Simulation summary

the In2Se3-tet/PtS<sub>2</sub> vdW heterojunction was studied in r²SCAN+rVV10 with HSE06 band edges, where its electron barrier from PtS<sub>2</sub> into In<sub>2</sub>Se<sub>3</sub>-tet equals 0.248 eV.
Within r²SCAN+rVV10 with HSE06 band edges, the MoTe<sub>2</sub>/arsenene vdW heterojunction is found to have an electron barrier from arsenene into MoTe<sub>2</sub> of -0.171 eV.
Mo0.75W0.25S2 on MoSTe was studied in r²SCAN+rVV10 with HSE06 band edges, where its electron barrier from MoSTe into Mo<sub>0.75</sub>W<sub>0.25</sub>S<sub>2</sub> equals -0.766 eV.
Within r²SCAN+rVV10 with HSE06 band edges, the BiOBr/SnS<sub>2</sub> vdW heterojunction is found to have an electron barrier from SnS<sub>2</sub> into BiOBr of 0.0579 eV.
the HfNBr/PtSe<sub>2</sub> vdW heterojunction was studied in r²SCAN+rVV10 with HSE06 band edges, where its electron barrier from PtSe<sub>2</sub> into HfNBr equals 0.068 eV.